Computed values

When Tl<sub>9</sub>Tb in P4/mmm, No. 123 is calculated with r²SCAN, the density is 11.36 g/cm3, the signed distance to the hull of all other phases (positive above) is 65 meV per atom and the density of states at the Fermi level is 0.48 per eV per atom.
When V<sub>2</sub>Mg<sub>3</sub>O<sub>5</sub> in R3m, No. 160 is calculated with r2SCAN+U, the density is 4.40 g/cm3.
When PuBiBa<sub>2</sub>O<sub>6</sub> in C2/m, No. 12 is calculated with r²SCAN, the density is 8.09 g/cm3, the signed distance to the hull of all other phases (positive above) is -10 meV per atom and the cohesive energy E<sub>c</sub> is 5.37 eV per atom.
We ran GGA-PBEsol on InTbLi<sub>2</sub> in Fm-3m, No. 225 and found that its density is 6.14 g/cm3 and its density of states at the Fermi level is 0.23 per eV per atom.
We ran r2SCAN+rVV10 on Ti<sub>2</sub>Tl<sub>2</sub>O<sub>7</sub> in Fd-3m, No. 227 and found that its density is 7.93 g/cm3, its signed distance to the hull of all other phases (positive above) is 79 meV per atom and its cohesive energy E<sub>c</sub> is 5.30 eV per atom.
We ran GGA-PBE on copper thiochromite in Cm, No. 8 and found that its density is 4.30 g/cm3, its signed distance to the hull of all other phases (positive above) is 222 meV per atom, its cohesive energy E<sub>c</sub> is 3.85 eV per atom and its density of states at the Fermi level is 0.28 per eV per atom.
We ran r²SCAN on Au<sub>3</sub>Th<sub>6</sub>La in P6<sub>3</sub>mc, No. 186 and found that its density is 11.79 g/cm3, its signed distance to the hull of all other phases (positive above) is 57 meV per atom, its cohesive energy E<sub>c</sub> is 5.38 eV per atom and its density of states at the Fermi level is 1.23 per eV per atom.
We ran r2SCAN+U on CrCuF<sub>6</sub> in P-1, No. 2 and found that its density is 4.06 g/cm3.